Task: estimate the r2SCAN + SOC result for mobile electrons in C$_{7}$H$_{7}$LaN$_{2}$O$_{8}$ (#2) (remark: The electrons are so heavy that they may hop rather than move in bands, which the calculation assumes).
Answer: Seebeck coefficient S at T = 600 K and doping concentration 1e+18 cm⁻³ -726 μV K⁻¹, Seebeck coefficient S at T = 600 K and doping concentration 1e+19 cm⁻³ -527 μV K⁻¹, Seebeck coefficient S at T = 600 K and doping concentration 1e+20 cm⁻³ -328 μV K⁻¹ and Seebeck coefficient S at T = 600 K and doping concentration 1e+21 cm⁻³ -118 μV K⁻¹

Task: estimate the optB88-vdW result for MoCuAl (#74).
Answer: DOS near E$_{F}$ (about ±0.2 eV) 0.470 states/eV per atom